First-principles data

At the SevenNet-0 (machine-learned potential) level, TlPO<sub>3</sub> (P2<sub>1</sub>/c) shows a cell volume (20 atoms) of 351.5 Å³.